spinel ZnGa2O4 (Fd-3m), wavelength: 266, thickness: 1200, diameter: 40, bias: 3, gap: HSE06, bands: semilocal by HSE06, with r2SCAN's spin-orbit correction -> calculated band gap in the photodiode 4.40 eV